Simulation summary

At the r2SCAN level, Os2B3 (P6_3/mmc, no. 194) (remark: metallic, and in good metals electrons carry most of the heat) shows a carrier thermal conductivity at 300 K according to the Wiedemann–Franz law of 74 W/mK, a B/G of 1.63, a speed of longitudinal sound waves of 6.72 km s⁻¹, a transverse sound velocity of 3.90 km s⁻¹, a vm of 4.33 km s⁻¹, a Debye temperature of 608 K and a minimal lattice thermal conductivity (k_min) of 1.8 W/mK. According to r2SCAN, ScNi4Ga (Cmmm, no. 65) has a width of the hyperbolic region of 0.00 eV and a mean imaginary part of the interband dielectric function from 800 to 2500 nm of 44. At the HSE06 level, KCu2SiS2F3 (P-4, no. 81) shows a total magnetic moment per atom of 0.00 Bohr magnetons per atom. At the r2SCAN + spin-orbit coupling level, AgCuAl2Te4 (I-4, no. 82) shows an a-axis Seebeck coefficient αa (undoped, T = 900 K) of -466 uV/K and a c-axis Seebeck coefficient αc (undoped, T = 900 K) of -360 uV/K. According to r2SCAN, La3BeInS7 (P6_3, no. 173) has an electron effective mass in the ab plane of 8.4 mₑ and a me* along c of 2.0 mₑ. According to HSE06, F_O in Ca2ZnO3 (Cmc2_1, no. 36) (site 4a at 0 0.37 0.05) has a (1+/1−) level relative to the valence band maximum of 3.81 eV and a (1+/1−) level's depth below the conduction band minimum of 0.26 eV. At the r2SCAN level, Ca4Al2N (I4_1/amd, no. 141) (remark: metallic, and in good metals electrons carry most of the heat) shows a B/G of 1.30, a speed of longitudinal sound waves of 6.65 km s⁻¹, a transverse sound velocity of 4.10 km s⁻¹, a vm of 4.52 km s⁻¹, a Debye temperature of 468 K and a minimal lattice thermal conductivity (k_min) of 1.0 W/mK. At the r2SCAN level, Tb3Si2S8I (C2/c, no. 15) (at 600 K) shows a third-order anharmonic force in classically sampled thermal configurations as a percent of the harmonic force of 22, a percentage share of four-phonon interactions in the scattering of heat-conducting phonons of 22 and a percentage of κ_lat carried by phonon coherences of 54. At the r2SCAN level, NbWSi4 (C2/m) shows an elastic tensor component C11 of 494 GPa, an elastic tensor component C12 of 109 GPa, an elastic tensor component C13 of 74.9 GPa, an elastic tensor component C22 of 326 GPa, an elastic tensor component C23 of 146 GPa and an elastic tensor component C33 of 374 GPa. According to r2SCAN+rVV10, the Pt(111)/Cu(111) interface, coincidence cell 2 has a work of separation of 4.09 J/m^2, a shortest interfacial contact distance of 2.42 angstrom and a ΔΦ (Pt relative to Cu) of 0.853 eV. According to r2SCAN, TiAu3Zn2 (P4/mmm, no. 123) has a density of states at the Fermi energy of 0.44 per eV per atom. At the r2SCAN+rVV10 level, GaCrMoTe4 (P-1) (remark: the magnetic order is undecided) shows a total magnetic moment per atom of 0.44 Bohr magnetons per atom. According to r2SCAN with HSE06 band edges, Fe_Zn in chalcopyrite ZnGeP2 has a (1+/0) level relative to the valence band maximum of 0.16 eV, a (1+/0) level's depth below the conduction band minimum of 1.73 eV, a (0/1−) level relative to the valence band maximum of 0.98 eV and a (0/1−) level's depth below the conduction band minimum of 0.91 eV. According to r2SCAN, PtCu15Zn4 (P4/mmm, no. 123) has a plasma frequency of 6.94 eV, an RMS Fermi velocity of 9.24 ×10⁵ m/s, an electrical resistivity times electron MFP of 9.78 ×10⁻¹⁶ Ω m², a lowest Drude plasma frequency of 6.40 eV, a largest principal plasma frequency of 7.19 eV and a ρλ along the most favorable axis of 9.18 ×10⁻¹⁶ Ω m². At the PBEsol+DMFT at 600 K with a fixed double counting, paramagnetic level, Ti3CrCo4Si4 (Pm, no. 6) (double counting: fixed, bands: pbesol, kelvin: 600) shows a charge gap of the paramagnetic DMFT solution of 0.0 eV, a DMFT mass renormalization of 1.62, an electronic specific heat coefficient γ per formula unit from dynamical mean-field theory of 41.1 mJ/(mol K²), a maximum persistent local moment μ_loc (one Cartesian component, paramagnetic DMFT) of 1.28 μB and a maximum DMFT instantaneous local moment √⟨m_z²⟩ of 2.38 μB. At the r2SCAN level, Y3PdAu2 (P4/mmm, no. 123) shows a density of states at the Fermi energy of 0.65 per eV per atom.